Computed values

At the GFN1-xTB (tight binding) level, Ti₄C₃As [C2/m] shows a volume of 10.8 Å³/atom.
According to DFT (r2SCAN), MgAu₄Al₃ [I4/mmm] has an absorption of a small sphere in water (400 to 700 nm) of 7.7 μm²/μm³ and an absorption of a small sphere in water (700 to 1350 nm) of 2.0 μm²/μm³.